Computed values

When rhombohedral Ge4As2Te7 (R-3m, #166) is calculated with r2SCAN+D4, the volume is 27.2 Å3/atom.